DFT results

We ran AMSET without the carriers' screening of phonons (r2SCAN's bands fitted to HSE06's, with spin-orbit coupling) on Nb<sub>2</sub>Se<sub>9</sub> [P-1, triclinic] and found that its relative contribution of polar optical phonons to electron scattering in the pure crystal at 300 K is 90 %, its best-to-worst-axis S²σ ratio at 300 K from AMSET, at the electron concentration that maximizes the best-axis S²σ is 18.9, its AMSET power factor at 300 K and optimal electron doping along the most favourable axis is 21.8 μW/(cm K²), its σ (AMSET, n<sub>e</sub> = 10¹⁹ cm⁻³, T = 300 K) is 15 S/cm and its AMSET-calculated mobility at 300 K for an electron concentration of 10¹⁹ cm⁻³ is 10 cm²/(V s).